First-principles data

## Ag2Mg3Sc3 in Pmmm
r²SCAN results
Bader partial charge averaged over Sc sites: 1.27 e
Bader partial charge averaged over Ag sites: -2.50 e

## interface of Ge0.25Si0.75 with Ge0.46875Si0.53125 (substrate: Ge0.25Si0.75(001))
HSE06 + spin-orbit coupling results
VBO (first layer relative to the second layer): -0.221 eV
calculated band gap E_g of the first layer: 1.02 eV
calculated band gap E_g of the second layer: 0.920 eV

## GaTiF6 in R-3
LDA results
average DOS within approximately ±0.2 eV of the Fermi level: 0.925 states/eV per atom
electron spin polarization in an energy window around E_F: 99.99 %
largest atomic spin magnetic moment: 0.792 Bohr magnetons

## FeNaK3Cl6 in R-3c, Cs-for-K substitution, 1/12 substitution
sX-LDA results
remark: doubtful: the cells may differ in a second way, such as a distortion that only some of them made, so their differences needn't come from the stated change
calculated widest gap in the density of states around E_F: 3.755 eV
calculated E_LUMO − E_HOMO: 3.755 eV